Computed values

When N9 Zr7 [Immm, no. 71] is calculated with r2SCAN meta-GGA, the net magnetic moment is 0.00 μB/formula unit.
We ran r2SCAN meta-GGA on W₂N₃ (ditungsten trinitride) [P6₃/mcm, no. 193] and found that its magnetic moment is 0.00 μB/formula unit.
We ran r2SCAN meta-GGA on Cu1 Ge3 Mg1 N5 [P222₁, no. 17] and found that its magnetic moment is 0.00 μB/formula unit.
When C2 Ho2 Te1 [C2/c, no. 15] is calculated with HSE06 hybrid DFT (remark: 4f moments left out), the net magnetic moment is 0.00 μB per formula unit.
We ran r2SCAN meta-GGA on Co1 Pt8 [I4/mmm, no. 139] and found that its total magnetic moment per formula unit is 4.10 μB.
When Cl10 Pt1 Sc6 [C2/m, no. 12] is calculated with r²SCAN+rVV10, the net moment is 1.19 μB/formula unit.
We ran rev-vdW-DF2 on Br1 Np1 O1 [P4/nmm, no. 129] (remark: other calculations of this phase find no net moment) and found that its total spin moment is 4.00 μB per formula unit.
We ran r2SCAN meta-GGA on Ir1 Rh1 Se3 [Pna2₁, no. 33] and found that its magnetic moment is 0.00 μB/formula unit.
When Ag2 Fe1 Mn3 Ni2 O24 P6 Pd2 [C2, no. 5] is calculated with r²SCAN+U, the net magnetic moment is 0.00 μB/formula unit.
We ran DFT (PBEsol) on Ga1 Sb1 Ta1 [P4/nmm, no. 129] and found that its magnetic moment per formula unit is 0.00 μB.
When P3 Re2 Ru1 Zn2 [I4mm, no. 107] is calculated with r²SCAN+rVV10 (remark: the magnetic order is undecided), the total spin moment is 0.55 μB per formula unit.
When Eu1 Se4 V1 [I4₁/amd, no. 141] is calculated with DFT (PBEsol) (remark: another spin order may be lower), the magnetic moment per formula unit is 6.12 μB.
When Bi2 Ca2 O7 [Imma, no. 74] is calculated with r2SCAN meta-GGA, the magnetic moment is 0.00 μB per formula unit.
We ran SCAN+rVV10 on Ag1 Co1 In1 Mg1 [P4̄2m, no. 111] (remark: another spin order may be lower) and found that its total magnetic moment is 1.59 μB/formula unit.
We ran r2SCAN meta-GGA on Ir2CoNiAl4 [P4/mmm] (remark: another spin order may be lower) and found that its total magnetic moment is 0.51 μB per formula unit.
When Pt2InSe3 [P-3m1] is calculated with vdW-DF3-opt2, the magnetic moment per formula unit is 0.00 μB.
We ran r2SCAN meta-GGA on Au1 In3 Zr4 [P4/mmm, no. 123] and found that its total spin moment per formula unit is 0.00 μB.
We ran DFT (PBE) on F8 Mn3 Ni1 [P4̄2m, no. 111] (remark: another spin order may be lower) and found that its net moment is 3.0 μB/formula unit.
We ran DFT (PBE) on K7 Sb4 V1 [Pmn2₁, no. 31] and found that its net moment per formula unit is 0.00 μB.
We ran r2SCAN meta-GGA on Ag1 Ba1 Mo1 P3 [P4/mmm, no. 123] and found that its total magnetic moment is 0.00 μB/formula unit.
When Cl3 F13 Ge4 Sn4 [P1, no. 1] is calculated with r²SCAN+rVV10, the total magnetization per formula unit is 0.00 Bohr magnetons.
When Ga2 Hg3 I2 Te5 [Amm2, no. 38] is calculated with r²SCAN+rVV10, the net magnetic moment is 0.00 μB per formula unit.
When RuCoAs [P4/nmm] is calculated with DFT-LDA (remark: doubtful; another spin order may be lower), the total spin moment is 0.70 μB per formula unit.
We ran r²SCAN0 on L21 Ni₂HfAl and found that its total magnetic moment per formula unit is 0.00 μB.